Simulation summary

Cs2CdSnF6 (Fm-3m) | r²SCAN+rVV10 | magnetic moment per formula unit: 0.00 μB
I2Na5PS4 (#38) | r²SCAN+rVV10 | magnetic moment per formula unit: 0.00 μB
iron platinum (#221) | LDA (remark: not the ground state) | magnetic moment per formula unit: 3.29 μB
MnRh2S4 (#227) | DD-r²SCANH | magnetic moment per formula unit: 0.00 μB
TiGa2 (Cmmm) | r2SCAN | magnetic moment per formula unit: 0.00 μB
Li4MoO5 (#79) | r2SCAN | magnetic moment per formula unit: 0.00 μB
NdPdSi (#194) | PBE (remark: 4f moments left out) | magnetic moment per formula unit: 0.00 μB
BaO6SrTc2 (#194) | HSE06 | magnetic moment per formula unit: 0.00 μB